Q: What does r²SCAN give for hexagonal DyAgSn [P63mc, #186]?
A: The rms displacement along one axis at 0 K (Dy) is 0.035 Å, the rms displacement along one axis at 0 K (Ag) is 0.042 Å and the rms displacement along one axis at 0 K (Sn) is 0.036 Å.

Task: estimate the LDA result for monoclinic Zn2GeSiSb2As2 [C2, #5].
Answer: highest zone-centre vibration of the computed cell 359.2 cm⁻¹ and energy of mixing from Zn2GeSiAs4 and Zn2GeSiSb4 in the I-4 structure 30.98 meV/atom

Task: estimate the HSE06 result for MgLu2O4 [Cmce] (on the lattice of MgLa2O4).
Answer: mean distance to the nearest neighbour 2.107 Å and mean distance from the Lu site to its 8 nearest neighbours 2.650 Å

Q: What does HSE06 give for orthorhombic BiAlO3 [Pcca, #54]?
A: The theoretical band gap is 3.54 eV.

Task: estimate the r2SCAN+U+rVV10 result for monoclinic CsYCo2Br8 [C2/m, #12].
Answer: distance to the next valence band of its spin 0.04 eV

Task: estimate the r2SCAN+rVV10 shifted to the HSE06 gap result for BaGa2Se2S2 [Cccm].
Answer: refractive index at long wavelengths 2.26, electronic permittivity 5.12, refractive index at 589 nm 2.36, birefringence at long wavelengths 0.177, birefringence at 589 nm 0.208 and Abbe number 18

Task: estimate the r²SCAN result for a Mg–H defect pair (Mg(Si)–H(i)) in α-quartz silica [P3221, #154] (remark: Mg_Si–H_i(-3) is lower with its parts further apart; the host may rearrange around Mg_Si–H_i(-3); Mg_Si–H_i(-3) may not be converged).
Answer: metastable transition level above valence band (-2/-3) 5.43 eV

Q: What does r²SCAN give for monoclinic VMoMn4 [C2, #5] (remark: metallic, and in good metals electrons carry most of the heat)?
A: The bulk over shear modulus is 1.17, the longitudinal sound speed is 5.24 km/s, the transverse sound speed is 3.31 km/s, the mean sound speed is 3.64 km/s, the Debye temperature is 455 K and the minimum lattice thermal conductivity is 1.2 W/(m K).

Q: What does r²SCAN give for NbRu2Zn [P4/mmm]?
A: The electrons per atom (filled shells, Nb 4d) is 4.1, the band centre from the Fermi level (filled shells, Nb 4d) is -3.15 eV, the electrons per atom (filled shells, Ru 4d) is 7.5, the band centre from the Fermi level (filled shells, Ru 4d) is -2.36 eV, the electrons per atom (filled shells, Zn 3d) is 9.9 and the band centre from the Fermi level (filled shells, Zn 3d) is -6.84 eV.

Q: What does MACE-MPA-0 (machine-learned potential) give for cubic Nb4Mn4Ni4Zn3Ga [P-43m, #215] (remark: without LO-TO splitting)?
A: The highest zone-center phonon is 235 cm-1.

Task: estimate the r²SCAN result for triclinic Y4Zr3O12 [P-1, #2].
Answer: energy above hull 0.0 meV/atom, cohesive energy 7.40 eV/atom and density 5.41 g/cm³

Task: estimate the r²SCAN result for trigonal sodium hexafluorohafnate [P-31m, #162].
Answer: density 4.56 g/cm³, energy above competing phases 11 meV/atom and cohesive energy 5.18 eV/atom